First-principles data

Ba8Ni2Au (C2/m)
functional: r2SCAN
density of states at the Fermi energy: 0.72 per eV per atom

InGa2Se4 (P-42m)
functional: r2SCAN+rVV10
density of states at the Fermi energy: 0.33 per eV per atom

AgMn3Sn2S8 (R3m)
functional: r2SCAN
density of states at the Fermi energy: 0.37 per eV per atom

Ba3Ag2In (Cmmm)
functional: r2SCAN
density of states at the Fermi energy: 0.63 per eV per atom

Zr6AuIn (P4/mmm)
functional: r2SCAN
density of states at the Fermi energy: 0.88 per eV per atom

PtAu3Ga2 (Cmc21)
functional: r2SCAN
density of states at the Fermi energy: 0.26 per eV per atom

Er2Fe12P7 (Pm)
functional: r2SCAN
density of states at the Fermi energy: 0.48 per eV per atom

Mg3AgZn2 (P4/mmm)
functional: r2SCAN
density of states at the Fermi energy: 0.27 per eV per atom